First-principles data

DFT-r2SCAN gives IrSrRbH6 (F-43m) a Rb 4p electron count per atom (filled states) of 6.0, a barycentre of the filled part of the Rb 4p band referenced to the valence band edge E_v of -9.10 eV, an Ir 5d electron count per atom (filled states) of 8.2, a barycentre of the filled part of the Ir 5d band referenced to the valence band edge E_v of -1.00 eV, a H 1s electron count per atom (filled states) of 1.3 and a barycentre of the filled part of the H 1s band referenced to the valence band edge E_v of -2.13 eV. DFT-r2SCAN gives Nb3Se4 (P6_3/m) a reflectance (λ = 450 nm) of 35 %, a reflectance (λ = 550 nm) of 46 %, a reflectance (λ = 633 nm) of 40 % and a reflectance (λ = 650 nm) of 40 %. DFT-r2SCAN predicts that La3P2O (Pnma) has a D(E_F) of 0.76 per eV per atom. DFT-PBEsol predicts that In3Ir2 (P-3m1) has an elastic stiffness c33 of 282.1 GPa, an elastic stiffness c44 of 48.64 GPa, a Poisson's ratio from the Hill-averaged bulk and shear moduli of 0.341, a longitudinal wave velocity of the polycrystalline aggregate of 4.202 km s⁻¹, a S-wave velocity of the polycrystalline material of 2.065 km s⁻¹ and a θ_D from elastic constants of 258.0 K. DFT-r2SCAN gives Nb2NaKO6 (Pm) a magnetic moment per atom of 0.0 Bohr magnetons per atom. HSE06+D3(BJ) gives CeOHI (R-3m) a lowest zone-centre optic mode frequency (negative when imaginary) of 55.25 cm-1. BEEF-vdW predicts that InBa2SbSe5 (Cmc2_1) has a formation energy per atom of -1.2 eV/atom. r2SCAN+rVV10 gives C24H18CuN8O2 (P-1) an elastic modulus c44 of 16.9 GPa, an elastic modulus c55 of 6.5 GPa, an elastic modulus c66 of 7.1 GPa, an elastic modulus c14 of 0.2 GPa, an elastic modulus c15 of -0.3 GPa and an elastic modulus c16 of -0.3 GPa.